Computed values

formula	space group	case	functional	plasma energy ħω_p from σ$_{1}$(ω) below 0.5 eV in dynamical mean-field theory [eV]
MnRhAl$_{2}$	I4/mmm	double counting: fixed, bands: r2scan, kelvin: 600, wavelength: 5000	r²SCAN+DMFT at 600 K with a fixed double counting, paramagnetic, from the conductivity under 0.5 eV	3.79
MgMnGe	P4/nmm	-	r²SCAN+DMFT at 600 K with a fixed double counting, paramagnetic, from the conductivity under 0.5 eV	2.73